Simulation summary

compound, space group, system, functional, remark, result
interface of GaAs0.9375P0.0625 with Al0.6875Ga0.3125As grown on AlAs(001), -, -, HSE06+SOC, -, electron barrier from the first layer into the second 0.250 eV; hole barrier from the first layer into the second 0.392 eV; theoretical first layer's gap 1.318 eV; theoretical second layer's gap 1.961 eV
Ca4AlGe3, "Pmm2, #25", -, r2SCAN, -, formation energy -0.67 eV per atom
Mg7Rh3, "C2/m, #12", -, r2SCAN, -, elastic constant (C46) -6.1 GPa
C12H20N2O2S, "P2_1, #4", -, r2SCAN+rVV10, -, volume 9.1 Å³ per atom
Ba2IrTaO6, Fm-3m, at 600 K, r2SCAN, -, frequency below which heat is carried in 100 nm grains (50%) 109 cm-1; frequency below which heat is carried in 100 nm grains (90%) 326 cm-1
Be2Zn3S2Se3, "R3m, #160", -, PBEsol, without LO-TO splitting, highest zone-center phonon frequency 596 cm⁻¹
TiRhIrIn, "F-43m, #216", -, r2SCAN, -, mean Bader charge (Ti) 1.56 e; mean Bader charge (Rh) -0.79 e; mean Bader charge (Ir) -1.41 e; mean Bader charge (In) 0.64 e
Rb2Na3ReO6, "C2/m, #12", Na-on-Rb antisite defect, r2SCAN with HSE06 band edges, -, emission width at 300 K (electron capture at charge +1) 0.74 eV
Hf3TiIr4, "Imm2, #44", -, HSE06, without LO-TO splitting, highest zone-center phonon frequency 254 cm⁻¹
Ti3SnO8, P2, -, r2SCANh, -, theoretical smallest direct gap 3.858 eV
SrCa2CuF8, "P-1, #2", -, r2SCAN, -, highest phonon frequency 552 cm-1; highest longitudinal phonon frequency at gamma 552 cm-1; mean phonon frequency 247 cm-1; Debye temperature of the mean phonon frequency 474 K; widest phonon gap 21 cm-1; zero point energy 45.9 meV/atom
MgPdSn, "Pnma, #62", -, r2SCAN, -, field gradient Vzz (Mg) -1.54 ×10²¹ V/m²; field gradient's asymmetry (Mg) 0.50; quadrupole coupling size (Mg) 7.43 MHz; highest NQR line (Mg) 2.13 MHz; field gradient Vzz (Pd) 2.26 ×10²¹ V/m²; field gradient's asymmetry (Pd) 0.52
TlLaHfO4, "P4/nmm, #129", -, G₀W₀@r2SCAN, -, theoretical band gap by G0W0 3.48 eV
Y5InAl2, "I4/mcm, #140", -, r2SCAN, -, electrons outside the atoms per formula unit 0.03
Pd15PtZn4, P4/mmm, -, r2SCAN, -, interband ε2 (0.5 eV) 98; interband ε2 (0.75 eV) 66; interband ε2 (1 eV) 42; interband ε2 (1.25 eV) 29; interband ε2 (1.5 eV) 25; interband ε2 (2 eV) 17
RbGa3S5, "P2_1/c, #14", -, r2SCAN+rVV10, -, elastic constant (C11) 72.1 GPa; elastic constant (C12) 12.7 GPa; elastic constant (C13) 9.2 GPa; elastic constant (C22) 33.2 GPa; elastic constant (C23) 17.6 GPa; elastic constant (C33) 37.3 GPa